r2SCAN predicts that Sr2TiNbO6 [P4/mmm, no. 123] has a cell volume V (Z = 1) of 125.7 Å³.
r2SCAN predicts that Co2N [Pn-3m, no. 224] has a unit cell volume of 71.88 Å³, a number of atoms in the cell of 6 and a volume per atom of 11.98 Å³.
PBEsol gives CdZnO2 [P3m1] a unit cell volume (12 atoms) of 165.7 Å³.
r2SCAN predicts that TaNb2C [Cmmm, no. 65] has a volume of the conventional unit cell (8 atoms) of 121.7 Å³.
HSE06 predicts that ordered GaP0.6As0.4 [Cm, no. 8] has a volume of the conventional unit cell (20 atoms) of 427.4 Å³.
r2SCAN predicts that CuPdSbSe3 [P212121, no. 19] has a unit cell volume of 550.6 Å³ and a number of atoms in the cell of 24.
r2SCAN gives CsScGeBr3Cl3 [P1] a unit cell volume (9 atoms) of 327.2 Å³.
PBE predicts that DyCo4B4 [P42/nmc, no. 137] has a volume of the conventional unit cell (Z = 2) of 174.4 Å³ and a volume per atom of 9.690 Å³.
r2SCAN+U gives Na4NiRuO6 [C2, no. 5] a unit cell volume (Z = 2) of 259.4 Å³.
r2SCAN+U gives LiNi4O8 [C2/m, no. 12] a cell volume V (26 atoms) of 264.7 Å³.
PBEsol predicts that CoPt5Fe2 [I4/mmm, no. 139] has a conventional cell volume (Z = 2) of 221.1 Å³ and a volume per atom of 13.82 Å³.
LDA predicts that Pb2SrIrO6 [Fm-3m, no. 225] has a cell volume V of 581.2 Å³ and a number of atoms in the cell of 40.
PBE+U predicts that NaCoNiF6 [P42nm, no. 102] has a volume of the conventional unit cell (18 atoms) of 220.0 Å³.
r2SCAN predicts that γ-Ag2WO4 [Fd-3m] has a cell volume V of 816.5 Å³ and a number of formula units Z of 8.
rev-vdW-DF2 gives Pt2S3Se [C2/m] a unit cell volume of 497.9 Å³ and a number of atoms in the cell of 24.
PBEsol gives L21 ZrNi2Ga a unit cell volume (16 atoms) of 219.6 Å³ and a volume per atom of 13.73 Å³.
r2SCAN gives strontianite (SrCO3) a unit cell volume of 258.4 Å³ and a number of formula units Z of 4.
r2SCAN0 predicts that α-La2S3 has a volume of the conventional unit cell (20 atoms) of 503.2 Å³.
r2SCAN gives Sr3Fe2O7 [I4/mmm] a unit cell volume (24 atoms) of 295.0 Å³.
PBEsol predicts that wurtzite CdSe [P63mc] has a cell volume (4 atoms) of 112.9 Å³ and a volume per atom of 28.23 Å³.
LAK gives RbCoF3 [Pm-3m, no. 221] a cell volume (5 atoms) of 70.60 Å³ and a volume per atom of 14.12 Å³.
LDA predicts that CoGa3 [P42/mnm, no. 136] has a unit-cell volume of 234.4 Å³ and a number of formula units Z of 4.
r2SCAN predicts that HfThF8 [I-4m2] has a unit cell volume of 278.7 Å³ and a number of atoms in the cell of 20.
HSE06+D3 gives Sc2S2Se [R-3m] a volume of the unit cell (hexagonal axes) of 342.0 Å³ and a number of formula units Z of 3.